First-principles data

| formula | symmetry | case | theory | n(0) (IPA) | zero-frequency birefringence at the independent-particle level |
|---|---|---|---|---|---|
| TiSr₃O₅ | I4/mcm | gap: own, wavelength: 589, thickness: 500 | r2SCAN with independent particles and r2SCAN's gap, at long wavelengths | 1.97 | 0.044 |